Simulation summary

- MgFe3O4 [Pm-3m]: SevenNet-l3i5 (machine-learned potential) conventional cell volume 80.50 Å³, number of formula units Z 1
- GdCd4O(BO3)3 [Cm]: optB86b-vdW unit-cell volume 435.6 Å³, number of formula units Z 2, volume per atom 12.10 Å³
- AgCdVO4 [I-4]: DFT (r2SCAN) unit cell volume 236.2 Å³, number of formula units Z 2
- Al2GaP2As [I4mm]: DFT (r2SCAN) conventional cell volume (Z = 2) 204.0 Å³, volume per atom 17.00 Å³
- AsSeCl [P3m1]: rev-vdW-DF2 unit-cell volume 72.09 Å³, number of atoms in the cell 3
- Sc3Se [Cmcm]: DFT (LDA) volume of the unit cell (16 atoms) 315.3 Å³
- Sm3Co2Ge3 [Cmcm]: DFT (r2SCAN) volume of the conventional unit cell 643.8 Å³, number of formula units Z 4, volume per atom 20.12 Å³
- TiW4 [I4/m]: DFT (r2SCAN) cell volume 158.3 Å³, number of atoms in the cell 10
- InGa3AlBP6 [P1]: DFT (PBEsol) cell volume V 230.3 Å³, number of atoms in the cell 12
- Sn2GePb [Pmm2]: PET-MAD-S 1.6 (machine-learned potential) unit cell volume (Z = 1) 135.5 Å³
- CaNiSi2 [Cmcm]: DFT (PBEsol) unit cell volume 268.9 Å³, number of formula units Z 4
- Sc4VCr7B8C4 [Amm2]: DFT (r2SCAN) conventional cell volume 467.0 Å³, number of atoms in the cell 48